Simulation summary

monoclinic La₅Ni₅Cu₂ in No. 12; r²SCAN; absorptive part of the interband relative permittivity at 0.5 eV: 93; absorptive part of the interband relative permittivity at 0.75 eV: 44; absorptive part of the interband relative permittivity at 1 eV: 28; absorptive part of the interband relative permittivity at 1.25 eV: 26; absorptive part of the interband relative permittivity at 1.5 eV: 26; absorptive part of the interband relative permittivity at 2 eV: 22
tetragonal Zr₄GeSb in No. 124; r²SCAN; absorptive part of the interband relative permittivity at 0.5 eV: 51; absorptive part of the interband relative permittivity at 0.75 eV: 37; absorptive part of the interband relative permittivity at 1 eV: 33; absorptive part of the interband relative permittivity at 1.25 eV: 27; absorptive part of the interband relative permittivity at 1.5 eV: 23; absorptive part of the interband relative permittivity at 2 eV: 20
tetragonal In₃Sn in No. 123; r²SCAN; absorptive part of the interband relative permittivity at 3 eV: 5.6; absorptive part of the interband relative permittivity at 5 eV: 1.1
hexagonal Mg₃Rh₂PtIn₃ in No. 189; r²SCAN; absorptive part of the interband relative permittivity at 0.5 eV: 90; absorptive part of the interband relative permittivity at 0.75 eV: 48; absorptive part of the interband relative permittivity at 1 eV: 43; absorptive part of the interband relative permittivity at 1.25 eV: 22; absorptive part of the interband relative permittivity at 1.5 eV: 14; absorptive part of the interband relative permittivity at 2 eV: 12
PdTe in Fm-3m; r²SCAN; absorptive part of the interband relative permittivity at 0.5 eV: 52; absorptive part of the interband relative permittivity at 0.75 eV: 28; absorptive part of the interband relative permittivity at 1 eV: 26; absorptive part of the interband relative permittivity at 1.25 eV: 9.5; absorptive part of the interband relative permittivity at 1.5 eV: 4.1; absorptive part of the interband relative permittivity at 2 eV: 2.2
tetragonal Y₅Rh₄Ga in No. 123; r²SCAN; absorptive part of the interband relative permittivity at 3 eV: 10; absorptive part of the interband relative permittivity at 5 eV: 9.5
orthorhombic Sc₂PtCu₂ in No. 71; r²SCAN; absorptive part of the interband relative permittivity at 0.5 eV: 47; absorptive part of the interband relative permittivity at 0.75 eV: 36; absorptive part of the interband relative permittivity at 1 eV: 25; absorptive part of the interband relative permittivity at 1.25 eV: 27; absorptive part of the interband relative permittivity at 1.5 eV: 24; absorptive part of the interband relative permittivity at 2 eV: 15
rhombohedral CaNiIr₂Al₄ in No. 166; r²SCAN; absorptive part of the interband relative permittivity at 3 eV: 7.0; absorptive part of the interband relative permittivity at 5 eV: 5.3
cubic MnCoNiSb in No. 216; r²SCAN; absorptive part of the interband relative permittivity at 0.5 eV: 35; absorptive part of the interband relative permittivity at 0.75 eV: 13; absorptive part of the interband relative permittivity at 1 eV: 9.5; absorptive part of the interband relative permittivity at 1.25 eV: 11; absorptive part of the interband relative permittivity at 1.5 eV: 9.9; absorptive part of the interband relative permittivity at 2 eV: 26
hexagonal CrCoIr₆ in No. 187; r²SCAN; absorptive part of the interband relative permittivity at 3 eV: 28; absorptive part of the interband relative permittivity at 5 eV: 9.3
cubic Al₃Ge in No. 221; r²SCAN; absorptive part of the interband relative permittivity at 3 eV: 6.8; absorptive part of the interband relative permittivity at 5 eV: 1.5
tetragonal FeIr₃Al₂ in No. 123; r²SCAN; absorptive part of the interband relative permittivity at 3 eV: 19; absorptive part of the interband relative permittivity at 5 eV: 7.9
hexagonal Y₂NS in No. 194; r²SCAN; absorptive part of the interband relative permittivity at 3 eV: 2.8; absorptive part of the interband relative permittivity at 5 eV: 3.8
tetragonal Y₂Ni₂Sn in No. 127; r²SCAN; absorptive part of the interband relative permittivity at 0.5 eV: 59; absorptive part of the interband relative permittivity at 0.75 eV: 54; absorptive part of the interband relative permittivity at 1 eV: 26; absorptive part of the interband relative permittivity at 1.25 eV: 27; absorptive part of the interband relative permittivity at 1.5 eV: 28; absorptive part of the interband relative permittivity at 2 eV: 18
MgSn in C2/m; r²SCAN; absorptive part of the interband relative permittivity at 3 eV: 15; absorptive part of the interband relative permittivity at 5 eV: 2.8
tetragonal ScMg₄Zn₅ in No. 123; r²SCAN; absorptive part of the interband relative permittivity at 3 eV: 12; absorptive part of the interband relative permittivity at 5 eV: 2.5
tetragonal ScMgNb in No. 129; r²SCAN; absorptive part of the interband relative permittivity at 0.5 eV: 84; absorptive part of the interband relative permittivity at 0.75 eV: 60; absorptive part of the interband relative permittivity at 1 eV: 48; absorptive part of the interband relative permittivity at 1.25 eV: 36; absorptive part of the interband relative permittivity at 1.5 eV: 29; absorptive part of the interband relative permittivity at 2 eV: 24
Zr2Rh5Sb in Pbam; r²SCAN; absorptive part of the interband relative permittivity at 3 eV: 23; absorptive part of the interband relative permittivity at 5 eV: 12
orthorhombic ScNb₃C₄ in No. 65; r²SCAN; absorptive part of the interband relative permittivity at 3 eV: 12; absorptive part of the interband relative permittivity at 5 eV: 12
tetragonal Co₈Ge in No. 139; r²SCAN; absorptive part of the interband relative permittivity at 3 eV: 13; absorptive part of the interband relative permittivity at 5 eV: 5.2
hexagonal MgTa₃B₈ in No. 191; r²SCAN; absorptive part of the interband relative permittivity at 3 eV: 15; absorptive part of the interband relative permittivity at 5 eV: 8.0
trigonal AcPaNi₂Si₂ in No. 164; r²SCAN; absorptive part of the interband relative permittivity at 3 eV: 12; absorptive part of the interband relative permittivity at 5 eV: 8.5
Pd2AuO4 in I41/a; r²SCAN; absorptive part of the interband relative permittivity at 3 eV: 11; absorptive part of the interband relative permittivity at 5 eV: 4.7
tetragonal Ni₉AlAs₂ in No. 123; r²SCAN; absorptive part of the interband relative permittivity at 3 eV: 9.2; absorptive part of the interband relative permittivity at 5 eV: 9.6
Fe2NbIn in P4/mmm; r²SCAN; absorptive part of the interband relative permittivity at 3 eV: 17; absorptive part of the interband relative permittivity at 5 eV: 9.5
monoclinic Y₂AgAu₆ in No. 12; r²SCAN; absorptive part of the interband relative permittivity at 3 eV: 9.2; absorptive part of the interband relative permittivity at 5 eV: 6.4
orthorhombic CuAsSe in No. 62; r²SCAN; absorptive part of the interband relative permittivity at 3 eV: 12; absorptive part of the interband relative permittivity at 5 eV: 5.4
tetragonal Ni₂Rh₄Sn₂B in No. 139; r²SCAN; absorptive part of the interband relative permittivity at 0.5 eV: 31; absorptive part of the interband relative permittivity at 0.75 eV: 65; absorptive part of the interband relative permittivity at 1 eV: 69; absorptive part of the interband relative permittivity at 1.25 eV: 57; absorptive part of the interband relative permittivity at 1.5 eV: 38; absorptive part of the interband relative permittivity at 2 eV: 24
tetragonal Ba₂Mg in No. 123; r²SCAN; absorptive part of the interband relative permittivity at 0.5 eV: 54; absorptive part of the interband relative permittivity at 0.75 eV: 31; absorptive part of the interband relative permittivity at 1 eV: 26; absorptive part of the interband relative permittivity at 1.25 eV: 15; absorptive part of the interband relative permittivity at 1.5 eV: 11; absorptive part of the interband relative permittivity at 2 eV: 9.8
hexagonal MgNi₄B in No. 191; r²SCAN; absorptive part of the interband relative permittivity at 3 eV: 9.6; absorptive part of the interband relative permittivity at 5 eV: 6.1
Pd5PtIn2 in Pbam; r²SCAN; absorptive part of the interband relative permittivity at 3 eV: 11; absorptive part of the interband relative permittivity at 5 eV: 5.4
BaTiIr in P4/nmm; r²SCAN; absorptive part of the interband relative permittivity at 3 eV: 7.7; absorptive part of the interband relative permittivity at 5 eV: 7.8